DFT results

In5S8Tl [Cm]
functional: DFT (r2SCAN)
CBM effective mass: 0.59 mₑ

Cu3Au3As2 [Fmmm]
functional: DFT (PBEsol)
CBM effective mass: 0.12 mₑ

m-LaNbO4
functional: HSE06 with spin-orbit coupling where it matters, over all directions
CBM effective mass: 1.34 mₑ

Pb2CdSnS4 [R3m]
functional: OFR2
remark: doubtful
CBM effective mass: 0.19 mₑ

CsF4K2Tl [Cm]
functional: DFT (PBEsol)
CBM effective mass: 0.83 mₑ

BiCdIS2 [C2/m]
functional: DFT (PBEsol)
CBM effective mass: 0.28 mₑ

CsICl6 [R-3]
functional: DFT (PBEsol)
remark: doubtful
CBM effective mass: 1.17 mₑ

CCl2Hg2N2 [P21/c]
functional: DFT (r2SCAN)
CBM effective mass: 0.65 mₑ

F6MnRa [R-3m]
functional: r2SCAN+U
CBM effective mass: 3.60 mₑ

RbBS3 [P21/c]
functional: DFT (r2SCAN)
CBM effective mass: 2.60 mₑ

C2HgN2 [I-42d], at 2 gigapascals
functional: HSE06+D3
CBM effective mass: 1.47 mₑ

Ca2MgO6Te [C2/m]
functional: DFT (r2SCAN)
CBM effective mass: 0.56 mₑ

CaI2O6 [C2/c]
functional: DFT (PBEsol)
CBM effective mass: 0.79 mₑ

HfO6Pb2Zr [Fm-3m], at the lattice parameters of Pb2HfTiO6
functional: rSCAN
CBM effective mass: 0.27 mₑ

Al2CuLiSe4 [I-4]
functional: r2SCAN+D4
CBM effective mass: 0.20 mₑ

Ba4In3Sb4Tl [Cm]
functional: AK13
remark: doubtful
CBM effective mass: 0.62 mₑ